Calculated properties

- Cs5AuI4 in I4/mmm: r²SCAN+D3(BJ)-ATM volume of the unit cell 1117 Å³, number of atoms in the cell 20
- ZrTaNb2Ge2 in P4mm: DFT-HSE06 volume of the unit cell (Z = 1) 105.8 Å³
- Fe2IrB in Cmcm: DFT-r2SCAN volume of the unit cell 172.0 Å³, number of formula units Z 4
- AuMnS2 in P2/c: MACE-MPA-0 (machine-learned potential) volume of the unit cell 148.3 Å³, number of atoms in the cell 8
- Rb4ZrTiAs4 in I222: r²SCAN+SOC volume of the unit cell 713.5 Å³, number of formula units Z 2
- HSi2O3F in C2: DFT-r2SCAN volume of the unit cell (Z = 4) 624.1 Å³, volume per atom 22.29 Å³
- KNaAsH in P3m1: DFT-PBEsol volume of the unit cell (4 atoms) 95.75 Å³
- HgW2Te4 in R-3m: r²SCAN+rVV10 volume of the unit cell (hexagonal axes) 553.8 Å³, number of atoms in the cell 21
- wurtzite CdS in P63mc: DFT-PBE volume of the unit cell (4 atoms) 104.4 Å³
- BiTlF6 in R-3: DFT-HSE06 volume of the unit cell (hexagonal axes, 24 atoms) 509.4 Å³
- SrAg2SnS3Se in P1: DFT-r2SCAN volume of the unit cell (Z = 1) 198.7 Å³
- TiMoN in P4/nmm: r²SCAN+rVV10 volume of the unit cell 70.28 Å³, number of formula units Z 2
- ScClI2 in Cm: PET-OMat-S+D3(BJ) (machine-learned potential) volume of the unit cell 320.1 Å³, number of formula units Z 2
- Ti2Ru3Ni in R-3m: DFT-r2SCAN volume of the unit cell (hexagonal axes) 258.7 Å³, number of atoms in the cell 18
- Li3FeMoO5 in P-1: DFT-r2SCAN volume of the unit cell 180.0 Å³, number of formula units Z 2
- LiIr2Sb in Fm-3m: DFT-r2SCAN volume of the unit cell (Z = 4) 233.3 Å³